First-principles data

With r²SCAN, we obtain for GaFe5 [C2/m] a cell volume (Z = 2) of 143.4 Å³.